Formula; Symmetry; System; Method; Result
Zn₄BeS₄Te; R3m, No. 160; -3.6% uniaxial strain parallel to [112̄0]; PBEsol; lowest optical phonon at the zone centre (negative if imaginary) 33.56 cm⁻¹
ZrCoZn4; Pmma; -; r²SCAN; theoretical band gap 0.00 eV
HgAg₂Cl₆; P2₁/c, No. 14; -; r²SCAN+rVV10; "electrons per atom (filled shells, Ag 4d) 9.5; band centre from the valence band top (filled shells, Ag 4d) -3.31 eV; electrons per atom (filled shells, Hg 5d) 10; band centre from the valence band top (filled shells, Hg 5d) -5.65 eV; electrons per atom (filled shells, Cl 3p) 5.5; band centre from the valence band top (filled shells, Cl 3p) -2.36 eV"
La5Pd2Sn; I4/mcm; -; r²SCAN; states at the Fermi level 0.91 per eV per atom